Zr2SiC (space group P6_3/mmc, hexagonal) | DFT (r2SCAN) | cell volume V (Z = 2) 129.7 Å³
CdCrSTe (space group P3m1, trigonal) | MACE-MPA-0 (machine-learned potential) | unit cell volume (Z = 1) 89.37 Å³
Ti8C2N3 (space group R-3m, rhombohedral) | DFT (r2SCAN) | unit cell volume (hexagonal axes, Z = 3) 461.8 Å³
AlSbSiO6 (space group P3, trigonal) | r²SCAN+rVV10 | cell volume (45 atoms) 544.0 Å³